{"compound": "Ge", "space_group": "P42/mnm", "method": "r2SCAN meta-GGA", "volume of the unit cell [Å³]": 311.6, "number of atoms in the cell": 12}
{"compound": "hexagonal ZrHfN2", "space_group": "No. 187", "method": "DFT (PBEsol)", "volume of the unit cell [Å³]": 46.34, "number of formula units Z": 1, "volume per atom [Å³]": 11.59}
{"compound": "tetragonal MoTiAu2O6", "space_group": "No. 123", "method": "r2SCAN meta-GGA", "volume of the unit cell [Å³]": 118.0, "number of formula units Z": 1}
{"compound": "rhombohedral SnCdPSb", "space_group": "No. 160", "method": "PBE+D3(BJ)", "volume of the unit cell (hexagonal axes) [Å³]": 356.0, "number of formula units Z": 3, "volume per atom [Å³]": 29.67}